| Formula | Space group | Functional | Remark | Result |
|---|---|---|---|---|
| tetragonal Ti2InAl | P4/mmm | MS1 | - | cell volume 70.28 Å³; number of atoms in the cell 4 |
| cubic Bi2O3 | Fd-3m | r2SCAN+rVV10 | - | unit-cell volume (80 atoms) 1398 Å³ |
| tetragonal Zr5MoZn4 | P4/mmm | DFT (r2SCAN) | - | unit cell volume (Z = 1) 185.2 Å³ |
| monoclinic Rb2CaThSe4 | P2/m | PET-OMat-S (machine-learned potential) | - | unit cell volume 265.2 Å³; number of formula units Z 1 |
| tetragonal TiVN | P4/nmm | DFT (LDA) | - | volume of the conventional unit cell (Z = 2) 63.21 Å³ |
| InGaSSe2 | R3m | PET-OMat-S+D3(BJ) (machine-learned potential) | - | unit cell volume (hexagonal axes, Z = 3) 365.1 Å³ |
| RhO2 | P42/mnm | DFT-PBE | - | cell volume (6 atoms) 64.63 Å³; volume per atom 10.77 Å³ |
| rhombohedral Zr3V3N4 | R32 | PET-OMAD-S (machine-learned potential) | - | volume of the unit cell (hexagonal axes) 352.0 Å³; number of atoms in the cell 30 |
| trigonal Cd2ZnS2Se | P3m1 | DFT (r2SCAN) | - | conventional cell volume (Z = 1) 147.0 Å³; volume per atom 24.51 Å³ |
| tetragonal K3Cd2Cl7 | I4/mmm | SevenNet-0 (machine-learned potential) | - | unit cell volume (Z = 2) 724.7 Å³ |
| monoclinic Ti6RuAl | C2/m | DFT (r2SCAN) | - | unit cell volume 259.2 Å³; number of atoms in the cell 16 |
| α-GeSe | - | r2SCAN+D3 | D3 may have made this false | unit-cell volume (Z = 4) 191.5 Å³; volume per atom 23.94 Å³ |
| trigonal MgBe2As2 | P-3m1 | DFT (r2SCAN) | - | unit cell volume 79.36 Å³; number of formula units Z 1; volume per atom 15.87 Å³ |
| KU2Se6 | Immm | DFT (r2SCAN) | - | unit cell volume 499.9 Å³; number of formula units Z 2 |
| trigonal PdNb9S16 | P-3m1 | DFT (r2SCAN) | - | cell volume (Z = 1) 485.7 Å³ |
| trigonal YBiTeO6 | P-31c | DFT (r2SCAN) | - | unit-cell volume (18 atoms) 257.2 Å³ |
| tetragonal RbBrF | I4/mmm | r2SCAN+D4 | - | cell volume V (Z = 4) 316.9 Å³ |
| TeSbBr | P3m1 | rev-vdW-DF2 | - | conventional cell volume (3 atoms) 99.15 Å³ |
| rhombohedral KNaF2 | R-3m | DFT-PBE | - | cell volume V (hexagonal axes) 194.3 Å³; number of formula units Z 3; volume per atom 16.20 Å³ |
| orthorhombic CaZnGe | Cmcm | PET-OMat-S (machine-learned potential) | - | cell volume (Z = 4) 261.3 Å³ |
| trigonal Ga7AlTeSe7 | P3m1 | PET-OMAD-S+D3(BJ) (machine-learned potential) | - | unit cell volume 377.3 Å³; number of atoms in the cell 16 |
| monoclinic Nb2WS4Se2 | Cm | r2SCAN+D3(BJ) | - | cell volume V (18 atoms) 355.1 Å³ |
| orthorhombic Cu2MgSiSe2Te2 | Fmm2 | DFT-PBEsol | - | volume of the unit cell 776.9 Å³; number of atoms in the cell 32 |
| tetragonal Sr3Rh2S7 | I4/mmm | PET-OMat-S (machine-learned potential) | - | unit cell volume (24 atoms) 522.7 Å³ |